Within HSE06, B1 Br2 C9 Cl5 F2 N2 (P1̄) is found to have a calculated minimum direct band gap of 2.13 eV and a calculated band gap in the presence of spin-orbit coupling of 2.08 eV.
Within HSE06, sodium plumbite (Na₂PbO₂) (Pbcn) is found to have a calculated minimum direct band gap of 3.36 eV and a calculated band gap in the presence of spin-orbit coupling of 3.30 eV.
Ba4 S5 Sr1 (Immm) was studied in GW (G0W0@r2SCAN), where its calculated minimum direct band gap equals 4.03 eV, its Z(VBM) equals 0.77, its quasiparticle weight at the conduction band minimum equals 0.82, its calculated band gap in the presence of spin-orbit coupling equals 3.87 eV and its calculated E_g^dir (with SOC) equals 4.01 eV.
scandium(II) iodide (ScI₂) (P6₃mc) was studied in HSE06, where its calculated minimum direct band gap equals 1.10 eV.
Within HSE06, As4 Cl14 P2 (P1̄) is found to have a calculated minimum direct band gap of 3.10 eV.
Within HSE06, C₃₄H₁₈O₂ (C2) is found to have a calculated minimum direct band gap of 2.60 eV and a calculated band gap in the presence of spin-orbit coupling of 2.45 eV.
Hf1 Pt4 Sb4 Ti2 (I4̄2m) was studied in r2SCAN, where its calculated minimum direct band gap equals 1.34 eV and its calculated band gap in the presence of spin-orbit coupling equals 0.90 eV.
Within HSE06, Bi1 Sc1 Te4 Tl2 (P2/m) is found to have a calculated minimum direct band gap of 1.31 eV and a calculated band gap in the presence of spin-orbit coupling of 0.00 eV.
Eu1 F6 Rh1 (Fm3̄m) was studied in HSE06, where its calculated minimum direct band gap equals 2.34 eV.
K3H2At3 (P-1) was studied in HSE06, where its calculated minimum direct band gap equals 4.31 eV, its calculated band gap in the presence of spin-orbit coupling equals 3.40 eV and its calculated E_g^dir (with SOC) equals 3.40 eV.
Within HSE06, dimercury(I) monofluorophosphate (Hg₂PO₃F) (Ibam) is found to have a calculated minimum direct band gap of 2.74 eV.
Within HSE06, NaLaOsO6 (P312) is found to have a calculated minimum direct band gap of 2.21 eV, a calculated band gap in the presence of spin-orbit coupling of 2.12 eV and a calculated E_g^dir (with SOC) of 2.15 eV.
silver hexaselenohypodiphosphate (Ag₂PSe₃) (P2₁2₁2₁) was studied in HSE06, where its calculated minimum direct band gap equals 1.87 eV and its calculated band gap in the presence of spin-orbit coupling equals 1.86 eV.
O6 Pb1 Ti2 (C2/m) was studied in GW (G0W0@r2SCAN), where its calculated minimum direct band gap equals 2.42 eV, its Z(VBM) equals 0.72, its quasiparticle weight at the conduction band minimum equals 0.77, its calculated band gap in the presence of spin-orbit coupling equals 2.26 eV and its calculated E_g^dir (with SOC) equals 2.44 eV.
Ac1 O6 Rb3 Sb2 (P3̄m1) was studied in HSE06, where its calculated minimum direct band gap equals 4.40 eV, its calculated band gap in the presence of spin-orbit coupling equals 4.02 eV and its calculated E_g^dir (with SOC) equals 4.34 eV.
Dy4Si3S12 (P21/c) was studied in HSE06 (remark: 4f levels left out), where its calculated minimum direct band gap equals 3.38 eV.
Within HSE06, Br4 Cd1 Co1 (C222₁) is found to have a calculated minimum direct band gap of 3.93 eV.
antimony oxysulfide (Sb₂OS₂) (P4/nmm) was studied in vdW-DF-cx, where its calculated minimum direct band gap equals 0.26 eV.
Within GW (G0W0@r2SCAN), α-trizinc diphosphate (C2/c) is found to have a calculated minimum direct band gap of 6.94 eV, a Z(VBM) of 0.80, a quasiparticle weight at the conduction band minimum of 0.86, a calculated band gap in the presence of spin-orbit coupling of 6.94 eV and a calculated E_g^dir (with SOC) of 6.94 eV.
Within HSE06, Br8 K1 Mn1 Sr2 (P2/m) is found to have a calculated minimum direct band gap of 1.28 eV.
Within HSE06, Ca2 Mo1 O6 Ti1 (P1̄) is found to have a calculated minimum direct band gap of 1.50 eV.
K6 Mg1 O4 (P6₃mc) was studied in HSE06, where its calculated minimum direct band gap equals 3.15 eV.
Within HSE06, Cr1 O8 Rb1 W2 (P3̄m1) is found to have a calculated minimum direct band gap of 4.82 eV and a calculated band gap in the presence of spin-orbit coupling of 4.63 eV.
Within HSE06, Ba2 Te4 Th1 (I4̄2d) is found to have a calculated minimum direct band gap of 1.75 eV and a calculated band gap in the presence of spin-orbit coupling of 1.56 eV.
Ag1 Rb2 S4 V1 (Fddd) was studied in rev-vdW-DF2, where its calculated minimum direct band gap equals 1.45 eV.
H9 P1 Si3 (P2₁/c) was studied in HSE06, where its calculated minimum direct band gap equals 5.15 eV and its calculated band gap in the presence of spin-orbit coupling equals 5.08 eV.
K2PdP2S6 (Pnma) was studied in HSE06, where its calculated minimum direct band gap equals 2.24 eV and its calculated band gap in the presence of spin-orbit coupling equals 2.24 eV.
Within HSE06, Ag1 Cs3 K2 Sb2 (R3̄m) is found to have a calculated minimum direct band gap of 2.12 eV, a calculated band gap in the presence of spin-orbit coupling of 1.59 eV and a calculated E_g^dir (with SOC) of 1.95 eV.
ulexite (NaCaB₅O₆(OH)₆·5H₂O) was studied in PBE, where its calculated minimum direct band gap equals 5.15 eV.
Within r2SCAN0, Ba2 Cr1 O5 (C2/m) is found to have a calculated minimum direct band gap of 3.60 eV, a ρ of 4.68 g/cc and a decomposition energy (negative if stable) of 85 meV/atom.
Within vdW-DF3-opt2, cesium sulphate (Cs₂SO₄) (Pnma) is found to have a calculated minimum direct band gap of 5.35 eV.
chromium(III) metaphosphate (CrP₃O₉) (C2/c) was studied in HSE06, where its calculated minimum direct band gap equals 5.41 eV.